We ran PET-OMAD-S (machine-learned potential) on BeAg2SiS4 (I-4) and found that its G_Hill is 23.34 GPa, its VRH Young's modulus is 63.51 GPa, its C11 is 104.9 GPa, its C12 is 69.55 GPa, its C13 is 63.21 GPa and its C33 is 87.96 GPa.

We ran r2SCAN+U shifted to the HSE06 gap on NiFeV4O12 (C2) and found that its principal refractive index at 589 nm (axis inclined 13° to c) is 2.15, its refractive index nb at 589 nm is 2.20 and its refractive index at 589 nm in a direction 33° from the a axis is 2.32.

When the CdZnTe2(102) surface (I-42d) (Te-terminated, with Cd2Zn2Te2 beneath) is calculated with r2SCAN+rVV10, the outward relaxation of surface Te atoms relative to the slab center is 0.21 Å.

When AgZn2InS4 (I-42m) is calculated with DFT (r2SCAN), the volume per atom is 21.9 Å^3/atom.